DFT results

Formula	Symmetry	Method	Remark	Energy relative to the composition-weighted average of CaS and CaO in their Fm-3m forms [meV/atom]
Ca4SO3	Pm-3m	GGA-PBE	doubtful: the cell and its end members may not have kept one structure	236.2